Calculated properties

Compound  Symmetry  System  Theory  Remark  Substitutional energy [eV]
trigonal MnP2Ti6  P31m  titanium-site tungsten (12-fold site), 1 in 18  DFT (PBEsol)  -  0.44
Cd2HgSe3  Imm2  As substituting for Hg, 1 in 5  SCAN  doubtful: it includes the strain energy of another functional's geometry  1.77
BaAlBO3F2  P-62c  As substituting for O, 1 in 18  optPBE-vdW  doubtful: it includes the strain energy of another functional's geometry  8.53
fluorite-type PtSn2  Fm-3m  Pd substituting for Sn, 1 in 16  hybrid DFT (HSE06)  doubtful: it includes the strain energy of another functional's geometry  -0.23